[HSE06] orthorhombic antiperovskite Ca3SiO [Pnma], B on the Si site (B_Si): (0/1-) CTL above the VBM = 0.15 eV, (0/1-) CTL below the CBM = 0.46 eV
[r2SCAN with HSE06 band edges] BiGaTeO6 [P312], Bi-on-Ga antisite defect (Bi_Ga) (remark: further charges may be stable): (2+/0) CTL above the VBM = 1.21 eV, (2+/0) CTL below the CBM = 2.38 eV